First-principles data

Mg₃InGaO₆ (R3m, No. 160) / r2SCAN meta-GGA / frequency ω of the strongest infrared-active mode 511 cm⁻¹ / IR intensity of the most intense mode 1651 km/mol / infrared intensity sum 6169 km/mol / highest polar longitudinal optical phonon frequency 705 cm⁻¹